Compound  Space group  Method  Remark  Magnetic moment [μB/formula unit]
orthorhombic Na<sub>2</sub>CoMnO<sub>4</sub>  Imma, #74  r2SCAN  -  0.00
tetragonal LaAl<sub>3</sub>Si<sub>4</sub>  P-4m2, #115  r2SCAN  -  0.00
rhombohedral NaLiBi<sub>2</sub>Te<sub>2</sub>Se<sub>2</sub>  R-3m, #166  r2SCAN+rVV10  -  0.00
orthorhombic GeSi<sub>3</sub>O<sub>5</sub>  Cmc2<sub>1</sub>, #36  HSE06  -  0.00
orthorhombic Mo<sub>3</sub>CoB<sub>3</sub>  Cmcm, #63  r2SCAN  -  0.00
osarsite (OsAsS)  -  r2SCAN  -  0.00
Mn2SSe2  R-3m  LDA  -  6.15
rhombohedral Pt<sub>2</sub>Se<sub>3</sub>  R-3m, #166  vdW-DF-cx  -  0.00
monoclinic B<sub>2</sub>SF<sub>4</sub>  C2, #5  r2SCAN+rVV10  -  0.00
NaCl-type ThN  -  PBE  -  0.00
cubic USi<sub>3</sub>  Pm-3m, #221  HSE06  in its own antiferromagnetic order  0.00
KSnSb  P63mc  HSE06  -  0.00